First-principles data

MgNiFe₄O₈ (R3m) by r2SCAN+U → average Bader volume per Mg atom 5.2 Å^3, average Bader volume per Ni atom 8.6 Å^3, average Bader volume per Fe atom 8.0 Å^3, average Bader volume per O atom 12.9 Å^3
Sc₁₀Sn₃Sb₃ (P6̄2m) by r²SCAN → average Bader volume per Sc atom 14.4 Å^3, average Bader volume per Sn atom 37.9 Å^3, average Bader volume per Sb atom 37.5 Å^3
Ni₂AgSi₄ (R3̄m) by r²SCAN → average Bader volume per Ni atom 13.2 Å^3, average Bader volume per Ag atom 19.1 Å^3, average Bader volume per Si atom 13.5 Å^3
Ag₂B₂SeS₃ (C2) by r²SCAN → average Bader volume per Ag atom 18.9 Å^3, average Bader volume per B atom 4.6 Å^3, average Bader volume per Se atom 23.4 Å^3, average Bader volume per S atom 21.3 Å^3
Nb₄SiC₂As (P6̄m2) by r²SCAN → average Bader volume per Nb atom 12.7 Å^3, average Bader volume per Si atom 18.9 Å^3, average Bader volume per C atom 11.8 Å^3, average Bader volume per As atom 20.0 Å^3
Ta₂IrB₂ (Immm) by r²SCAN → average Bader volume per Ta atom 12.4 Å^3, average Bader volume per Ir atom 17.4 Å^3, average Bader volume per B atom 8.8 Å^3
NiSeO2 (P1) by r2SCAN+U → average Bader volume per Ni atom 11.4 Å^3, average Bader volume per Se atom 20.2 Å^3, average Bader volume per O atom 13.5 Å^3
RbTaCl₆ (C2/c) by r2SCAN+rVV10 → average Bader volume per Rb atom 27.7 Å^3, average Bader volume per Ta atom 10.7 Å^3, average Bader volume per Cl atom 29.2 Å^3
Ag₅PSe₄Cl₂ (Amm2) by r²SCAN → average Bader volume per Ag atom 21.2 Å^3, average Bader volume per P atom 15.3 Å^3, average Bader volume per Se atom 27.4 Å^3, average Bader volume per Cl atom 26.2 Å^3
Ca₅V₃O₁₂(O₂) (P6₃/m) by r²SCAN → average Bader volume per Ca atom 12.1 Å^3, average Bader volume per V atom 7.4 Å^3, average Bader volume per O atom 14.9 Å^3
Pd₄InAl₃ (R3) by r²SCAN → average Bader volume per Pd atom 21.1 Å^3, average Bader volume per In atom 15.6 Å^3, average Bader volume per Al atom 7.5 Å^3
TlTaCl₆ (C2/c) by r2SCAN+rVV10 → average Bader volume per Tl atom 30.5 Å^3, average Bader volume per Ta atom 10.7 Å^3, average Bader volume per Cl atom 27.6 Å^3